First-principles data

Crystal; Symmetry; System; Theory; Result
LaCu2InO4; P-3m1; -3% (0001) biaxial strain; HSE06; "cell parameter a 3.489 Å; unit-cell parameter c 11.68 Å; calculated density 5.998 g/cm3; mean nearest-neighbor separation 1.940 Å; min. Cu–1NN distance 1.817 Å; maximum first-shell bond length around copper 1.831 Å"
Cu(AsF6)F; Imma; -; r²SCAN; "fluorine 2p occupation number per atom 5.6; DOS-weighted average of E − E_VBM over occupied F 2p states -3.94 eV"